crystal  method  remark  separation work [J/m2]
Fm-3m TaN(100) on P4/nmm BiOCl(001)  r2SCAN+rVV10  this method failed a lab check: work of separation  0.592